{"compound": "CdPbSe2Sn2Te2", "space_group": "Pmmm, #47", "method": "mBEEF", "unit cell volume [Å³]": 233.3, "number of formula units Z": 1}
{"compound": "Ba2ZnBiAs", "space_group": "Cmc21", "method": "r²SCAN+rVV10", "volume of the unit cell [Å³]": 678.0, "number of atoms in the cell": 20, "volume per atom [Å³]": 33.90}
{"compound": "Mo3Te3Tl", "space_group": "P6_3/m, #176", "method": "DFT (PBE)", "unit-cell volume (Z = 2) [Å³]": 376.7}
{"compound": "CaF4Zn", "space_group": "Cmc2_1, #36", "method": "DFT (r2SCAN)", "cell volume V [Å³]": 307.0, "number of atoms in the cell": 24}
{"compound": "BaF6Zr", "space_group": "Cmme, #67", "method": "r²SCAN+D3(BJ)", "conventional cell volume [Å³]": 474.0, "number of formula units Z": 4}
{"compound": "CuSbZr", "space_group": "F-43m, #216", "method": "DFT (r2SCAN)", "unit-cell volume (Z = 4) [Å³]": 241.7}
{"compound": "GaO", "space_group": "Imm2", "method": "r²SCAN+rVV10", "volume of the unit cell [Å³]": 120.9, "number of formula units Z": 4, "volume per atom [Å³]": 15.11}
{"compound": "Ge2V2Y", "space_group": "I4/mmm, #139", "method": "DFT (LDA)", "unit cell volume (Z = 2) [Å³]": 165.4}
{"compound": "AlHf2Si", "space_group": "Amm2, #38", "method": "DFT (r2SCAN)", "volume of the conventional unit cell [Å³]": 143.8, "number of atoms in the cell": 8, "volume per atom [Å³]": 17.97}
{"compound": "LiORbS", "space_group": "P3m1, #156", "method": "DFT (r2SCAN)", "unit-cell volume (Z = 2) [Å³]": 182.4, "volume per atom [Å³]": 22.80}
{"compound": "Cd3HgS4", "space_group": "R3m", "method": "SevenNet-0 (machine-learned potential)", "cell volume (hexagonal axes, 24 atoms) [Å³]": 635.1}
{"compound": "Cl2Co2O5Sr3", "space_group": "Ccce, #68", "method": "r²SCAN+U", "conventional cell volume (48 atoms) [Å³]": 742.6}
{"compound": "NbNi3", "space_group": "R-3m, #166", "method": "DFT (PBEsol)", "unit cell volume (hexagonal axes) [Å³]": 429.5, "number of formula units Z": 9}
{"compound": "Cs2F9Fe2Rb", "space_group": "P6_3/mmc, #194", "method": "PBE+U", "cell volume V (Z = 2) [Å³]": 531.2}
{"compound": "GaN", "space_group": "P6_3/mmc, #194", "method": "rev-vdW-DF2", "volume of the conventional unit cell [Å³]": 63.27, "number of formula units Z": 2}
{"compound": "Ge2C3", "space_group": "R3m", "method": "hybrid DFT (HSE06)", "unit cell volume (hexagonal axes, 30 atoms) [Å³]": 321.4, "volume per atom [Å³]": 10.71}